{"formula": "ordered Cd0.75Mg0.25Se", "sg": "I-42m", "xc": "r²SCAN0", "computed Eg^dir [eV]": 2.973}
{"formula": "amorphous HfO2", "case": "Tl(Hf), mean over sites", "xc": "r2SCAN", "remark": "the same calculation in HSE06 failed its lab check; a learned potential made the glass", "(0/1-) defect level above the top of the valence band [eV]": 0.45, "(1-/2-) defect level above the top of the valence band [eV]": 3.10, "(2-/3-) defect level above the top of the valence band [eV]": 2.07, "(1-/3-) defect level above the top of the valence band [eV]": 2.59}
{"formula": "Ca2RhO3", "sg": "Immm", "xc": "r2SCAN", "reflectance at 450 nm [%]": 16, "reflectance at 550 nm [%]": 15, "reflectance at 633 nm [%]": 16, "reflectance at 650 nm [%]": 21}
{"formula": "Ca3Zn3Si", "sg": "C2/m", "xc": "r2SCAN", "reflectance at 450 nm [%]": 48, "reflectance at 550 nm [%]": 46, "reflectance at 633 nm [%]": 51, "reflectance at 650 nm [%]": 51}
{"formula": "Li3AgSi2O6", "sg": "P2_1", "xc": "SevenNet-0 (machine-learned potential)", "lowest optical-branch frequency at the BZ center (negative for an imaginary mode) [1/cm]": 45.82}
{"formula": "Ti3Rh", "sg": "Cmcm", "xc": "r2SCAN", "average Ti Bader charge [e]": 0.76, "average Rh Bader charge [e]": -2.27}
{"formula": "Mg5P2Te2", "sg": "P-4m2", "xc": "r²SCAN+rVV10", "net magnetization [μB/atom]": 0.0}
{"formula": "LaNiPtAl2", "sg": "P4/nmm", "xc": "r2SCAN", "average La Bader charge [e]": 1.57, "average Ni Bader charge [e]": -1.59, "average Pt Bader charge [e]": -3.18, "average Al Bader charge [e]": 1.60}
{"formula": "La5AsTe4", "sg": "I4/mmm", "xc": "r²SCAN+rVV10", "computed band gap Eg [eV]": 0.0}
{"formula": "BiRhGeO6", "sg": "P-31c", "case": "(10-12) surface, ending in 2 O over 2 O and RhGe", "xc": "r2SCAN", "workfunction [eV]": 6.2}
{"formula": "Ta2Nb", "sg": "I4/mmm", "xc": "PBEsol", "DOS near EF (about ±0.4 eV) [states/eV per atom]": 1.333}
{"formula": "ordered TiGe0.75Si0.25", "sg": "P2_1/m", "xc": "r2SCAN", "imaginary dielectric function ε2 (interband only) at 0.5 eV": 74, "imaginary dielectric function ε2 (interband only) at 0.75 eV": 49, "imaginary dielectric function ε2 (interband only) at 1 eV": 37, "imaginary dielectric function ε2 (interband only) at 1.25 eV": 31, "imaginary dielectric function ε2 (interband only) at 1.5 eV": 24, "imaginary dielectric function ε2 (interband only) at 2 eV": 18}
{"formula": "Ba2GdNpO6", "sg": "Fm-3m", "xc": "r²SCAN+U", "convex hull distance ΔE_hull [meV/atom]": 3, "ρ [g/cc]": 7.50}
{"formula": "Rb2KIrCl6", "sg": "P-3m1", "xc": "r²SCAN+SOC", "VB spin splitting [meV]": 0.00, "valence-band spin-splitting coefficient α [eV Å]": 0.00, "spin-splitting energy ΔE (CB) [meV]": 0.00, "conduction-band spin-splitting coefficient α [eV Å]": 0.00}
{"formula": "La3MgBi5", "sg": "P6_3/mcm", "xc": "r2SCAN", "computed band gap Eg [eV]": 0.0}
{"formula": "orthorhombic PtGeSe(010) with a cubic InAs(100) overlayer", "xc": "r²SCAN+rVV10", "work per unit area to separate the interface into two free surfaces [J/m^2]": 0.871, "minimum interfacial distance [Å]": 2.73, "dipole potential step across the interface [eV]": -1.09}